Calculated properties

| compound | space group | functional | result |
|---|---|---|---|
| LaAg5Al2 | Immm | DFT-r2SCAN | ⟨q_Bader⟩(La) 1.53 e; ⟨q_Bader⟩(Ag) -0.71 e; ⟨q_Bader⟩(Al) 1.01 e |
| Dion–Jacobson CsNdTa2O7 | P4/mmm | DFT-r2SCAN | ⟨q_Bader⟩(Cs) 0.90 e; ⟨q_Bader⟩(Nd) 2.26 e; ⟨q_Bader⟩(Ta) 2.98 e; ⟨q_Bader⟩(O) -1.30 e |
| Ag2CuSiSe4 | I-4 | DFT-r2SCAN | ⟨q_Bader⟩(Ag) 0.37 e; ⟨q_Bader⟩(Cu) 0.49 e; ⟨q_Bader⟩(Si) 2.13 e; ⟨q_Bader⟩(Se) -0.84 e |
| Ag7Ga2Al2 | Imm2 | DFT-r2SCAN | ⟨q_Bader⟩(Ag) -0.34 e; ⟨q_Bader⟩(Ga) 0.17 e; ⟨q_Bader⟩(Al) 1.01 e |
| BaAg2Au | R3m | DFT-r2SCAN | ⟨q_Bader⟩(Ba) 1.33 e; ⟨q_Bader⟩(Ag) -0.26 e; ⟨q_Bader⟩(Au) -0.81 e |
| Ba2Pd5Ge3 | Ibam | DFT-r2SCAN | ⟨q_Bader⟩(Ba) 1.29 e; ⟨q_Bader⟩(Pd) -0.56 e; ⟨q_Bader⟩(Ge) 0.07 e |
| Sr2Ir2In | Immm | DFT-r2SCAN | ⟨q_Bader⟩(Sr) 1.32 e; ⟨q_Bader⟩(Ir) -1.38 e; ⟨q_Bader⟩(In) 0.12 e |
| BaSc2Bi2O | P4/mmm | r2SCAN+rVV10 | ⟨q_Bader⟩(Ba) 1.32 e; ⟨q_Bader⟩(Sc) 1.64 e; ⟨q_Bader⟩(Bi) -1.56 e; ⟨q_Bader⟩(O) -1.46 e |
| NaBa3TaO6 | R-3c | DFT-r2SCAN | ⟨q_Bader⟩(Na) 0.86 e; ⟨q_Bader⟩(Ba) 1.55 e; ⟨q_Bader⟩(Ta) 2.93 e; ⟨q_Bader⟩(O) -1.41 e |
| Sc6CrTe2 | P-62m | DFT-r2SCAN | ⟨q_Bader⟩(Sc) 1.14 e; ⟨q_Bader⟩(Cr) -3.13 e; ⟨q_Bader⟩(Te) -1.86 e |
| CoTaSe4 | Pmn21 | r2SCAN+rVV10 | ⟨q_Bader⟩(Co) 0.46 e; ⟨q_Bader⟩(Ta) 1.84 e; ⟨q_Bader⟩(Se) -0.58 e |
| C9H4N3OSTl | P21/c | r2SCAN+rVV10 | ⟨q_Bader⟩(Tl) 0.82 e; ⟨q_Bader⟩(C) 0.26 e; ⟨q_Bader⟩(O) -0.65 e; ⟨q_Bader⟩(N) -0.99 e; ⟨q_Bader⟩(H) 0.06 e; ⟨q_Bader⟩(S) 0.22 e |